- Ta3Se4 (tantalum selenide) (P6_3/m): PET-OMat-S (machine-learned potential) unit cell volume 308.0 Å³, number of formula units Z 2, volume per atom 22.00 Å³